Calculated properties

r²SCAN+U gives Y2NiMnO6 (space group C2/m) a mean Bader charge (Y) of 2.24 e, a mean Bader charge (Ni) of 1.34 e, a mean Bader charge (Mn) of 1.98 e and a mean Bader charge (O) of -1.30 e.

r²SCAN gives Ni2RhS4 (space group Imma) a mean Bader charge (Ni) of 0.66 e, a mean Bader charge (Rh) of 0.60 e and a mean Bader charge (S) of -0.48 e.